r2SCAN meta-GGA gives hexagonal BaCu2 (space group P6/mmm, hexagonal) a net magnetization of 0.00 Bohr magnetons per atom.